TaNaN2 [R-3m] by PBEsol → in-plane (⊥ c) coefficient of linear thermal expansion at 300 K 15.28 10⁻⁶/K, c-axis coefficient of thermal expansion (CTE) at 300 K 19.45 10⁻⁶/K, Grüneisen coefficient at a temperature of 300 K 2.441, molar heat capacity at constant pressure and 300 K 80.12 J/(mol K), S(298.15 K) 83.52 J/(mol K)